Calculated properties

r²SCAN run on monoclinic AsTeO5 in C2/c, #15 finished: cell volume V (Z = 4) = 407.7 Å³
r2SCAN+rVV10 run on monoclinic Y2MoO5(O2) in P21, #4 finished: cell volume V = 247.2 Å³, number of formula units Z = 2
SevenNet-0 (machine-learned potential) run on MnP-type PdGe in Pnma finished: cell volume V = 133.1 Å³, number of atoms in the cell = 8
PET-OMat-S+D3(BJ) (machine-learned potential) run on monoclinic In2SeS in Cm, #8 finished: cell volume V = 666.0 Å³, number of atoms in the cell = 24